Ca3 O1 Si1 in Imma, #74
functional: r2SCAN+D3(BJ)
volume of the conventional unit cell: 407.5 Å³
number of atoms in the cell: 20

CoP2O4 in P42/mbc
functional: PBE+U
unit cell volume: 381.4 Å³
number of atoms in the cell: 28

Pb3 Se2 Sn2 Te3 in I4mm, #107
functional: PET-OMat-S (machine-learned potential)
unit-cell volume (20 atoms): 652.3 Å³
volume per atom: 32.62 Å³

Zn4GaAl intermetallic in F-43m, #216
functional: r2SCAN
volume of the unit cell: 375.4 Å³
number of formula units Z: 4
volume per atom: 15.64 Å³

LaOs3Si2 in P6/mmm
functional: r2SCAN
unit cell volume (Z = 1): 101.2 Å³

Hf2Ni2Bi intermetallic in P4/mbm, #127
functional: r2SCAN
unit cell volume (Z = 2): 174.6 Å³
volume per atom: 17.46 Å³

yttrium gallium nitride YGa3N4 in I-42m, #121
functional: SevenNet-l3i5 (machine-learned potential)
unit-cell volume: 213.1 Å³
number of atoms in the cell: 16
volume per atom: 13.32 Å³

KPrO2 in R-3m
functional: r2SCAN+rVV10
volume of the conventional unit cell (hexagonal axes, 12 atoms): 214.6 Å³